Calculated properties

LDA predicts that Sr2ZnO3 [Immm] has a cell volume of 170.0 Å³, a number of atoms in the cell of 12 and a volume per atom of 14.17 Å³. PBE gives LiBe2PbGe [P4/nmm] a cell volume V (10 atoms) of 170.3 Å³ and a volume per atom of 17.03 Å³. r²SCAN predicts that TiPt2Cu2 [C2/m] has a cell volume of 138.2 Å³ and a number of atoms in the cell of 10. HSE06 gives RbSrAs [F-43m] a volume of the unit cell (Z = 4) of 466.3 Å³. HSE06 gives Na3Sr3AsSb2 [P-62m] a unit cell volume (9 atoms) of 274.1 Å³ and a volume per atom of 30.45 Å³. PBEsol predicts that Ag5PS4I2 [Amm2] has a unit cell volume of 551.4 Å³ and a number of formula units Z of 2. PBEsol predicts that La3CoC3 [P4/mmm] has a unit cell volume (Z = 1) of 130.5 Å³ and a volume per atom of 18.64 Å³. PBE gives Pd2InSb [Pmma] a unit cell volume (8 atoms) of 166.6 Å³. r²SCAN gives AgIn2Cl7 [R-3m] a cell volume V (hexagonal axes, 30 atoms) of 720.1 Å³ and a volume per atom of 24.00 Å³. HSEsol predicts that Pd4Cu3InSn [Cm] has a conventional cell volume (Z = 2) of 263.2 Å³. BLYP gives full-Heusler TaRu2Al a unit-cell volume (16 atoms) of 245.7 Å³. r²SCAN gives L10 PtMn a volume of the unit cell of 29.63 Å³ and a number of atoms in the cell of 2.